First-principles data

* Cs2HoTmO4 (P-3m1): DFT (r2SCAN) (remark: 4f levels left out) energy above hull 1 meV/atom, density 7.67 g/cm³
* monoclinic Cl11Hg5K (No. 12): r²SCAN+rVV10 energy above hull 0.0 meV/atom, cohesive energy 2.15 eV/atom, density 5.24 g/cm³, formation energy with spin-orbit coupling -1.022 eV/atom
* cubic AgBr6ErFr2 (No. 225): r²SCAN+rVV10 (remark: 4f levels left out) energy above hull 0.0 meV/atom, density 5.76 g/cm³, formation energy with spin-orbit coupling -1.799 eV/atom
* monoclinic C7H9NO (No. 7): r²SCAN+rVV10 energy above hull 125 meV/atom, cohesive energy 4.80 eV/atom, density 1.35 g/cm³
* Ag2Pb2US6 (C2/m): r²SCAN+rVV10 energy above hull 37 meV/atom, cohesive energy 4.11 eV/atom, density 6.36 g/cm³, formation energy with spin-orbit coupling -0.716 eV/atom
* orthorhombic Br4PbRb2 (No. 55): r²SCAN+rVV10 energy above hull 11 meV/atom, cohesive energy 3.13 eV/atom, density 4.36 g/cm³, formation energy with spin-orbit coupling -1.558 eV/atom
* triclinic BaIrO4 (No. 2): DFT (r2SCAN) energy above hull 71 meV/atom, cohesive energy 5.00 eV/atom, density 6.62 g/cm³, formation energy with spin-orbit coupling -1.602 eV/atom
* monoclinic Fe2MgMn2O16P4 (No. 6): r²SCAN+U energy above hull 74 meV/atom, density 3.59 g/cm³